Computed values

Task: estimate the r²SCAN result for Hf3NiBe2Al3 [P-62m].
Answer: modulus of the nickel nuclear quadrupole coupling e²Qq/h 7.98 MHz, highest Ni NQR frequency 3.99 MHz, Be-site Vzz -0.26 ×10²¹ V/m², beryllium electric field gradient (EFG) asymmetry parameter 0.00, modulus of the beryllium nuclear quadrupole coupling e²Qq/h 0.332 MHz and highest Be NQR frequency 0.166 MHz

Task: estimate the r²SCAN result for ZrTiN₂ [P4/mmm].
Answer: modulus of the titanium nuclear quadrupole coupling e²Qq/h 3.89 MHz and highest Ti NQR frequency 0.833 MHz